Computed values

We ran an optimally tuned hybrid (PBE-based, with a spin-orbit correction) on sodium mercury arsenide (Na₄HgAs₂) in R3̄m and found that its computed difference between the minimum direct gap and the fundamental gap with the optimally tuned hybrid functional is 0.20 eV.
We ran an optimally tuned hybrid (PBE-based, with a spin-orbit correction) on thallium silver cadmium selenide (TlAgCdSe₂) in I4̄m2 and found that its computed difference between the minimum direct gap and the fundamental gap with the optimally tuned hybrid functional is 0.01 eV.
We ran an optimally tuned hybrid (PBE-based, with a spin-orbit correction) on Cs₂TlSb₃O₆ in C2 and found that its computed difference between the minimum direct gap and the fundamental gap with the optimally tuned hybrid functional is 0.24 eV.
We ran an optimally tuned hybrid (PBE-based, with a spin-orbit correction) on cesium gold scandium iodide (Cs₂AuScI₆) in P4/mmm and found that its computed difference between the minimum direct gap and the fundamental gap with the optimally tuned hybrid functional is 0.92 eV.
We ran an optimally tuned hybrid (PBE-based, with a spin-orbit correction) on strontium hydride (SrH₂) in Fm3̄m and found that its computed difference between the minimum direct gap and the fundamental gap with the optimally tuned hybrid functional is 2.42 eV.
We ran an optimally tuned hybrid (PBE-based, with a spin-orbit correction) on thallium lead fluoride (Tl₃PbF₅) in P4/nmm and found that its computed difference between the minimum direct gap and the fundamental gap with the optimally tuned hybrid functional is 0.11 eV.
When KLiO in Cmce is calculated with an optimally tuned hybrid (PBE-based), the computed difference between the minimum direct gap and the fundamental gap with the optimally tuned hybrid functional is 0.00 eV, the tuned fraction of short-range exact exchange is 30.1 % and the quadratic spread of the Wannier function used to tune the functional is 1.21 Å².
We ran an optimally tuned hybrid (PBE-based, with a spin-orbit correction) on β-TeO₂ and found that its computed difference between the minimum direct gap and the fundamental gap with the optimally tuned hybrid functional is 0.00 eV.
We ran an optimally tuned hybrid (PBE-based, with a spin-orbit correction) on Zn₃TeO₆ in R3 and found that its computed difference between the minimum direct gap and the fundamental gap with the optimally tuned hybrid functional is 0.03 eV.
We ran an optimally tuned hybrid (PBE-based, with a spin-orbit correction) on tetragonal TlInSe₂ in I4/mcm and found that its computed difference between the minimum direct gap and the fundamental gap with the optimally tuned hybrid functional is 0.00 eV.